Formula & Space group & Method & Result \\
\hline
Nb$_{2}$Mo$_{8}$Ga & C2/m & r²SCAN & quadrupole coupling size (Ga) 8.30 MHz; highest NQR line (Ga) 4.17 MHz \\
BaAsBS$_{4}$ & C2/m & GGA-PBEsol & theoretical band gap 2.1 eV \\